Calculations on MgVO3 (Cmcm) with r2SCAN+U shifted to the HSE06 gap yield a direct absorption onset at α = 1 μm⁻¹ of 4.35 eV, a calculated onset energy in excess of the band gap E_g of 0.15 eV, a direct absorption onset at α = 10 μm⁻¹ of 4.53 eV, a direct absorption coefficient at 589 nm of 0.00 per μm and a limiting efficiency of a 0.5-micrometre-thick solar cell based on the direct absorption spectrum of 0.0 %. Calculations on C11H11N3S2 (P-1) with r2SCAN+rVV10 shifted to the HSE06 gap yield a direct absorption onset at α = 1 μm⁻¹ of 3.74 eV, a calculated onset energy in excess of the band gap E_g of 0.04 eV, a direct absorption onset at α = 10 μm⁻¹ of 3.78 eV, a direct absorption coefficient at 589 nm of 0.00 per μm and a limiting efficiency of a 0.5-micrometre-thick solar cell based on the direct absorption spectrum of 0.4 %. With r2SCAN+rVV10 shifted to the HSE06 gap, we obtain for C₄H₇K₃O₁₂P₂ (P1̄) a direct absorption onset at α = 1 μm⁻¹ of 7.18 eV, a calculated onset energy in excess of the band gap E_g of 0.31 eV, a direct absorption onset at α = 10 μm⁻¹ of 7.84 eV, a direct absorption coefficient at 589 nm of 0.00 per μm and a limiting efficiency of a 0.5-micrometre-thick solar cell based on the direct absorption spectrum of 0.0 %. With r2SCAN+U shifted to the HSE06 gap, we obtain for Ni₂ZnF₆ (P4₂/mnm) a direct absorption onset at α = 1 μm⁻¹ of 6.40 eV, a calculated onset energy in excess of the band gap E_g of 0.38 eV, a direct absorption onset at α = 10 μm⁻¹ of 6.62 eV, a direct absorption coefficient at 589 nm of 0.00 per μm and a limiting efficiency of a 0.5-micrometre-thick solar cell based on the direct absorption spectrum of 0.0 %. Calculations on C₁₂H₁₀O₁₂Pb₃ (C2/c) with r2SCAN+rVV10 shifted to the HSE06 gap yield a direct absorption onset at α = 1 μm⁻¹ of 5.41 eV, a calculated onset energy in excess of the band gap E_g of 0.11 eV, a direct absorption onset at α = 10 μm⁻¹ of 5.67 eV, a direct absorption coefficient at 589 nm of 0.00 per μm and a limiting efficiency of a 0.5-micrometre-thick solar cell based on the direct absorption spectrum of 0.0 %. Calculations on InMgAg₂F₇ (Imma) with r2SCAN shifted to the HSE06 gap yield a direct absorption onset at α = 1 μm⁻¹ of 4.35 eV, a calculated onset energy in excess of the band gap E_g of 0.91 eV, a direct absorption onset at α = 10 μm⁻¹ of 6.90 eV, a direct absorption coefficient at 589 nm of 0.00 per μm and a limiting efficiency of a 0.5-micrometre-thick solar cell based on the direct absorption spectrum of 0.2 %. With r2SCAN+rVV10 shifted to the HSE06 gap, we obtain for C₉H₁₈N₄O₂ (P1̄) a direct absorption onset at α = 1 μm⁻¹ of 5.58 eV, a calculated onset energy in excess of the band gap E_g of 0.08 eV, a direct absorption onset at α = 10 μm⁻¹ of 6.39 eV, a direct absorption coefficient at 589 nm of 0.00 per μm and a limiting efficiency of a 0.5-micrometre-thick solar cell based on the direct absorption spectrum of 0.0 %. Calculations on V₂HgRb₂O₇ (R3̄m) with r2SCAN shifted to the HSE06 gap yield a direct absorption onset at α = 1 μm⁻¹ of 4.89 eV, a calculated onset energy in excess of the band gap E_g of 0.34 eV, a direct absorption onset at α = 10 μm⁻¹ of 5.10 eV, a direct absorption coefficient at 589 nm of 0.00 per μm and a limiting efficiency of a 0.5-micrometre-thick solar cell based on the direct absorption spectrum of 0.0 %. Calculations on WOCl₄ (I4) with r2SCAN+rVV10 shifted to the HSE06 gap yield a direct absorption onset at α = 1 μm⁻¹ of 3.00 eV, a calculated onset energy in excess of the band gap E_g of 0.09 eV, a direct absorption onset at α = 10 μm⁻¹ of 3.03 eV, a direct absorption coefficient at 589 nm of 0.00 per μm and a limiting efficiency of a 0.5-micrometre-thick solar cell based on the direct absorption spectrum of 4.5 %. Calculations on Ti₃Zr₂Pb₅O₁₅ (Pmm2) with r2SCAN shifted to the HSE06 gap yield a direct absorption onset at α = 1 μm⁻¹ of 4.01 eV, a calculated onset energy in excess of the band gap E_g of 0.65 eV, a direct absorption onset at α = 10 μm⁻¹ of 4.51 eV, a direct absorption coefficient at 589 nm of 0.00 per μm and a limiting efficiency of a 0.5-micrometre-thick solar cell based on the direct absorption spectrum of 0.0 %. With r2SCAN+U+rVV10 shifted to the HSE06 gap, we obtain for MnCdBr₄ (P2/m) a direct absorption onset at α = 1 μm⁻¹ of 4.50 eV, a calculated onset energy in excess of the band gap E_g of 0.60 eV, a direct absorption onset at α = 10 μm⁻¹ of 5.06 eV, a direct absorption coefficient at 589 nm of 0.00 per μm and a limiting efficiency of a 0.5-micrometre-thick solar cell based on the direct absorption spectrum of 0.0 %. With r2SCAN+rVV10 shifted to the HSE06 gap, we obtain for C₆H₈O₄Zn (P2/c) a direct absorption onset at α = 1 μm⁻¹ of 7.15 eV, a calculated onset energy in excess of the band gap E_g of 0.28 eV, a direct absorption onset at α = 10 μm⁻¹ of 7.35 eV, a direct absorption coefficient at 589 nm of 0.00 per μm and a limiting efficiency of a 0.5-micrometre-thick solar cell based on the direct absorption spectrum of 0.0 %.